monoclinic C7H8O (P2_1) by r2SCAN+rVV10 => elastic constant (C46) -4.9 GPa
tetragonal barium calcium silicide BaCaSi (P4/nmm) by r²SCAN => elastic constant (C11) 63.4 GPa, elastic constant (C12) 5.8 GPa, elastic constant (C13) 23.7 GPa, elastic constant (C33) 57.8 GPa, elastic constant (C44) 12.9 GPa, elastic constant (C66) 24.2 GPa
monoclinic iron nickel phosphide FeNiP4 (P2/m) by r²SCAN => elastic constant (C11) 342 GPa, elastic constant (C12) 146 GPa, elastic constant (C13) 64.7 GPa, elastic constant (C22) 202 GPa, elastic constant (C23) 56.2 GPa, elastic constant (C33) 428 GPa
Ba3Ag2Al4 (C2/m) by r²SCAN => elastic constant (C11) 65.1 GPa, elastic constant (C12) 18.1 GPa, elastic constant (C13) 22.3 GPa, elastic constant (C22) 83.9 GPa, elastic constant (C23) 15.3 GPa, elastic constant (C33) 66.3 GPa